InGaZnO4 (IGZO) (P2/m), substitutional hafnium impurity at the indium site adjacent to an indium vacancy (Hf_In–V_In), long-range-ordered alloy | HSE06 hybrid DFT (remark: the host may rearrange around Hf_In–v_In(+1); Hf_In–v_In can rearrange into a lower defect) | net spin moment (charge +1) 1 μB
HfTaW2Si4C8 (Cm) | r2SCAN meta-GGA | formation energy 0.01 eV per atom
Mn2GeS4 (Pnma), (110) surface, ending in 2 S over GeS2 | r2SCAN meta-GGA | empty surface states below conduction bottom 0.91 eV | tensile surface stress averaged over directions 1.5 N/m
Rb4LiF6 (rubidium lithium fluoride) (Cc) | r2SCAN meta-GGA | electrons per atom (filled shells, Rb 4p) 6.0 | band centre from the valence band top (filled shells, Rb 4p) -7.78 eV | electrons per atom (filled shells, F 2p) 5.7 | band centre from the valence band top (filled shells, F 2p) -1.16 eV